Simulation summary

With DFT-r2SCAN, we obtain for Y3ScRh (C2/m) a Bader volume averaged over Y sites of 26.3 Å^3, a Bader volume averaged over Sc sites of 23.3 Å^3 and a Bader volume averaged over Rh sites of 39.4 Å^3. With r2SCAN+rVV10, we obtain for C4H16N2O8S2Zn (C2/m, #12) a Bader volume averaged over N sites of 10.5 Å^3, a Bader volume averaged over H sites of 5.4 Å^3, a Bader volume averaged over Zn sites of 10.2 Å^3, a Bader volume averaged over C sites of 9.2 Å^3, a Bader volume averaged over O sites of 16.5 Å^3 and a Bader volume averaged over S sites of 3.6 Å^3.